DFT results

We ran HSE on PdN₂O₆ [#14] and found that its high-frequency relative permittivity is 3.26, its RI is 1.81, its linear birefringence is 0.196, its electronic zero-frequency reflectivity R(0) is 0.082 and its electronic contribution to the polarizability is 10.8 Å³ per formula unit.

We ran HSE on NiCaSi₂O₆ [#15] and found that its high-frequency relative permittivity is 3.03, its RI is 1.74, its linear birefringence is 0.037, its electronic zero-frequency reflectivity R(0) is 0.073 and its electronic contribution to the polarizability is 10.5 Å³ per formula unit. As measured, NiCaSi2O6 (C2/c) has a refractive index of 1.7513 (clinopyroxene, at 589 nm, middle principal value).

When Sc2TiVO6 [R3] is calculated with HSE, the high-frequency relative permittivity is 5.57, the RI is 2.36, the linear birefringence is 0.027, the electronic zero-frequency reflectivity R(0) is 0.164 and the electronic contribution to the polarizability is 15.9 Å³ per formula unit.

When intermetallic Zr₂Pt₂GaBi [#122] is calculated with HSE, the high-frequency relative permittivity is 16.6, the RI is 4.07, the linear birefringence is 0.009, the electronic zero-frequency reflectivity R(0) is 0.367 and the electronic contribution to the polarizability is 25.6 Å³ per formula unit.

When ZrP₂S₆ [#84] is calculated with r²SCAN, the high-frequency relative permittivity is 5.66, the vibrational part of the static dielectric constant is 3.16, the RI is 2.38, the linear birefringence is 0.386, the electronic zero-frequency reflectivity R(0) is 0.166 and the electronic contribution to the polarizability is 32.0 Å³ per formula unit.

When hexagonal MnRbCl₃ is calculated with r2SCAN+U+rVV10 and HSE06 (remark: has imaginary modes), the high-frequency relative permittivity is 2.93, the vibrational part of the static dielectric constant is 6.34, the RI is 1.71, the linear birefringence is 0.018, the electronic zero-frequency reflectivity R(0) is 0.069 and the electronic contribution to the polarizability is 12.1 Å³ per formula unit. Measurements on it find a refractive index of 1.7099 (hexagonal, at 546.1 nm, along c).

We ran HSE on Na3MoO3F3 [R3] and found that its high-frequency relative permittivity is 2.38, its RI is 1.54, its linear birefringence is 0.093, its electronic zero-frequency reflectivity R(0) is 0.046 and its electronic contribution to the polarizability is 9.88 Å³ per formula unit.

When BaWO4 [P21/m] is calculated with HSE, the high-frequency relative permittivity is 3.98, the RI is 1.99, the linear birefringence is 0.172, the electronic zero-frequency reflectivity R(0) is 0.110 and the electronic contribution to the polarizability is 10.7 Å³ per formula unit. In experiments on BaWO4 (tetragonal, I41/a), the refractive index is 1.84 (at 1064 nm).